DFT results

Cr replacing Mo in TaWMo<sub>2</sub>Se<sub>8</sub> (space group P-6m2) (on 1 of 6 sublattice sites) was studied in GGA-PBEsol, where its density of states within about 0.4 eV of the Fermi energy equals 0.215 states/eV per atom.

neodymium oxide (0001) [P-3m1] on a silicon(111) [Fd-3m] substrate was studied in r2SCAN+rVV10, where its shortest nearest-neighbor distance across the interface equals 1.70 Å.

ZrCu<sub>2</sub>As<sub>2</sub> (space group P-3m1) was studied in r²SCAN, where its worst-axis ρ<sub>0λ</sub> equals 53.4 ×10⁻¹⁶ Ω m².

Within SevenNet-0 (machine-learned potential), Pd replacing Co in CaCo<sub>2</sub>BP (space group I4mm) (on 1 of 10 sublattice sites) is found to have a ΔE<sub>sub</sub> of 0.39 eV.

Within LDA (VWN), W<sub>6</sub>GeSi (space group Pm-3) is found to have a calculated bandgap of 0.00 eV.

Mg2CoCr3S8 (space group R-3m) was studied in r²SCAN (remark: without scattering by spins), where its lattice thermal conductivity κ<sub>a</sub> at room temperature from r2SCAN BTE calculations equals 19.98 W m⁻¹ K⁻¹, its κ<sub>lat</sub>,b (300 K, BTE, r2SCAN) equals 19.98 W m⁻¹ K⁻¹, its c-axis κ<sub>lat</sub> at room temperature from first-principles Boltzmann transport (r²SCAN) equals 20.61 W m⁻¹ K⁻¹, its average LTC at room temperature excluding isotope scattering, from r2SCAN Boltzmann transport calculations equals 20.54 W m⁻¹ K⁻¹ and its lattice thermal conductivity along the most conductive direction at room temperature (BTE, r2SCAN) equals 20.61 W m⁻¹ K⁻¹.

Na3H2F (space group P-3m1) was studied in r²SCAN, where its formation energy equals -1.17 eV/atom.

YNi<sub>2</sub>Sn (space group Pmma) was studied in r²SCAN, where its calculated fundamental gap including spin–orbit effects equals 0.00 eV.

Within r²SCAN, La<sub>7</sub>MgInAl<sub>7</sub>O<sub>24</sub> (space group P1) (remark: the magnetic order is undecided) is found to have a net spin moment of 0.02 Bohr magnetons per atom.

Within r2SCAN+rVV10 with HSE06 band edges, In vacancy in AgIn5Se8 (space group P-42m) (site 1b at 0.5 0.5 0.5) (remark: further charges may be stable) is found to have a ZPL (e⁻ capture at q = -2) of 0.31 eV, a Franck-Condon shift d<sub>FC</sub> for capture of an electron by a center of charge -2 of 0.60 eV, a mean phonon energy ħω for electron capture at q = -2 of 16 meV, a lower limit of the Huang-Rhys parameter for electron capture at q = -2 of 36.8 and a classical electron capture barrier for charge state -2 of 0.03 eV.

YBiO<sub>4</sub> (space group P2<sub>1</sub>/c) was studied in r2SCAN + SOC (remark: The undoped crystal's own electrons and holes change the coefficient by 10 μV/K or more up to 10¹⁸ per cm³ at 900 K, and the second set's often at heavier doping and lower temperature too. Those values hang on the gap, and on giving electrons and holes the same relaxation time. r2SCAN usually makes a gap too narrow. HSE06 gives these bands a gap of 2.29 eV; The holes are so heavy that they may hop rather than move in bands, which the calculation assumes), where its intrinsic Seebeck coefficient at 900 K equals -698 uV/K.

AsSeBr (space group P2<sub>1</sub>/m) (cell parameters taken from AsSeCl) was studied in HSE06+D3(BJ), where its lowest zone-center optical phonon frequency (negative if imaginary) equals 69.73 cm⁻¹.

Hf<sub>3</sub>ZrSb<sub>2</sub>As<sub>2</sub> (space group P3m1) was studied in r²SCAN, where its lattice parameter along the a axis equals 3.907 Å, its unit-cell edge length c equals 13.19 Å, its ρ equals 9.715 g/cc and its avg. NN distance r<sub>NN</sub> equals 2.727 Å.

Within r2SCAN with HSE06 band edges, the interface between Pt<sub>3</sub>Si and c-BN(001) (remark: this method failed its lab check) is found to have a barrier height Φ<sub>Bn</sub> of 3.20 eV and a barrier height Φ<sub>Bp</sub> of 2.58 eV.

Within r²SCAN, Ca<sub>2</sub>LaAgS<sub>4</sub> (space group P2/m) is found to have a calculated bandgap of 1.56 eV.

Within r²SCAN, SrBON (space group P21/c) is found to have a strongest infrared line wavenumber of 1246 cm⁻¹, an absolute infrared intensity of the most intense band of 633 km/mol, a total IR intensity of 3278 km/mol and an ω<sub>LO</sub>,max of 1345 cm⁻¹.

Gd<sub>5</sub>Sn<sub>3</sub>O (space group I4/mcm) was studied in r²SCAN, where its calculated band gap of the insulating spin channel equals 0.72 eV.

Within HSE06 + SOC, positive charge carriers (holes) in BaYCuTeSe<sub>2</sub> (space group Cmcm) is found to have a thermoelectric power at 900 K and a carrier density of 1e+18 cm⁻³ of 587 uV/K, a thermoelectric power at 900 K and a carrier density of 1e+19 cm⁻³ of 391 uV/K, a thermoelectric power at 900 K and a carrier density of 1e+20 cm⁻³ of 208 uV/K and a thermoelectric power at 900 K and a carrier density of 1e+21 cm⁻³ of 74 uV/K.

Within r²SCAN, Cs<sub>3</sub>BaCa<sub>2</sub>H<sub>9</sub> (space group P-3m1) is found to have an electric field gradient V<sub>zz</sub> at Ba of -2.31 ×10²¹ V/m², an electric field gradient asymmetry η at the barium nucleus of 0.00, an unsigned quadrupole coupling constant (QCC) of Ba of 13.2 MHz, a highest-frequency Ba NQR line of 6.59 MHz, an electric field gradient V<sub>zz</sub> at Ca of 0.172 ×10²¹ V/m² and an electric field gradient asymmetry η at the calcium nucleus of 0.00.

PbS (space group P21/m) was studied in LDA, where its lowest zone-center optical phonon frequency (negative if imaginary) equals 35.61 cm⁻¹.

LiGdNiPb (space group F-43m) was studied in r²SCAN, where its separation of the two highest valence bands in the VBM spin channel equals 0.00 eV.

Within r2SCAN+rVV10, TlGaTe<sub>2</sub> (space group I4/mcm) (for T = 300 K) is found to have a wavenumber below which vibrational modes carry 50% of the heat current of 43 cm⁻¹ and a wavenumber below which vibrational modes carry 90% of the heat current of 189 cm⁻¹.

Within r²SCAN, Ca<sub>2</sub>Mg<sub>2</sub>Cu<sub>3</sub> (space group C2/m) is found to have a formation energy of -0.05 eV/atom.

Within r2SCAN+rVV10, amorphous Al64Si26Mg10 oxide (remark: a learned potential made the glass) is found to have a mass density of 2.920 g/cc, a modulus of elasticity of 121 GPa, an average cation CN of 4.46, an average bond length d<sub>avg</sub> of 1.790 Å and an energy of formation ΔE<sub>f</sub> of -3.12 eV/atom.

the gallium antimonide (110) [F-43m]/AlInAs<sub>2</sub>(112) [P-4m2] [zincblende (110)] heterointerface, lattice match 2 was studied in r2SCAN+rVV10 (remark: not checked against measurements), where its valence-band offset (GaSb minus AlInAs<sub>2</sub>) equals 0.82 eV and its conduction-band offset (GaSb minus AlInAs<sub>2</sub>) equals -0.01 eV.

Cl replacing O in LiNbO<sub>2</sub> (space group R3m) (at (0, 0, 0.42) on Wyckoff site 3a, growth optimized to form this defect) was studied in r2SCAN with HSE06 band edges (remark: further charges may be stable), where its E<sub>f</sub>(q = +1, E<sub>F</sub> = E<sub>VBM</sub>) equals 2.08 eV and its E<sub>f</sub>(q = 0, E<sub>F</sub> = E<sub>VBM</sub>) equals 3.60 eV.

niobium(110) [Im-3m] on a copper indium diselenide (101) [I-42d] substrate was studied in r2SCAN+rVV10, where its shortest nearest-neighbor distance across the interface equals 2.54 Å and its interfacial dipole energy equals -0.40 eV.

Tl<sub>2</sub>InVBr<sub>6</sub> (space group P-1) was studied in r2SCAN+U+rVV10, where its energy above the convex hull equals 117 meV per atom, its ρ equals 5.47 g/cc and its heat of formation with spin-orbit effects included equals -0.880 eV/atom.

Within LDA, Cs<sub>2</sub>SnBr<sub>2</sub>Cl<sub>2</sub>I<sub>2</sub> (space group Fmmm) is found to have a mixing energy relative to Cs<sub>2</sub>SnBr<sub>4</sub>I<sub>2</sub> and Cs<sub>2</sub>SnCl<sub>4</sub>I<sub>2</sub> in the I4/mmm structure of 4.828 meV per atom.

Mg<sub>3</sub>Pd<sub>4</sub>Ag (space group R-3m) was studied in r²SCAN, where its density of states at the Fermi level equals 0.38 per eV per atom.

Within r²SCAN, YIr<sub>2</sub>Al<sub>2</sub> (space group I4/mmm) is found to have a N_4d(E<sub>F</sub>) of Y in states/(eV·Y atom) of 0.46, a N_5d(E<sub>F</sub>) of Ir in states/(eV·Ir atom) of 0.40 and a N_3p(E<sub>F</sub>) of Al in states/(eV·Al atom) of 0.31.

Within vdW-DF3-opt1, TaPd (space group P4/nmm) (biaxial ε<sub>∥</sub> = +3%, (001) plane) is found to have a density of states within about 0.2 eV of the Fermi energy of 0.637 states/eV per atom, a ⟨v<sub>F</sub>⟩ of 3.998 10⁵ m/s, an E<sub>strained</sub> − E<sub>unstrained</sub> of 26.92 meV per atom and a mean in-plane stress (negative in compression) of 8.702 GPa.